Simulation summary

Task: estimate the r2SCAN+rVV10 result for monoclinic Bi₃Cu₃Si₂ (space group P2₁/c).
Answer: net magnetic moment 0.00 μB/formula unit

Q: What does DFT (LDA) give for D03 Fe₃Ga?
A: The net magnetic moment is 5.91 μB/formula unit.

Q: What does DFT-r2SCAN give for ScCo2Si (space group Fm-3m)?
A: The net magnetic moment is 0.00 μB/formula unit.

Q: What does DFT-r2SCAN give for orthorhombic Tb₃GaO₆ (terbium gallium oxide) (space group Cmc2₁) (remark: 4f moments left out)?
A: The net magnetic moment is 0.00 μB/formula unit.

Task: estimate the r2SCAN+rVV10 result for CaAgTeF (space group P4/nmm).
Answer: net magnetic moment 0.00 μB/formula unit

Q: What does DFT-r2SCAN give for orthorhombic Mn-Fe-Co compound MnFeCo₂ (space group Imm2)?
A: The net magnetic moment is 9.8 μB/formula unit.

Q: What does r2SCAN+rVV10 give for KBaAsO4 (space group Pnma)?
A: The net magnetic moment is 0.00 μB/formula unit.

Task: estimate the DFT-r2SCAN result for triclinic AlCoGeO₅ (space group P1̄).
Answer: net magnetic moment 0.00 μB/formula unit